Simulation summary

* GaAlRh2 in P2_1, no. 4: HSE06 hybrid DFT (remark: doubtful: it includes the strain energy of another functional's geometry) RhAl–RhGa mixing energy (P213 endmembers as reference) 0.031 meV atom⁻¹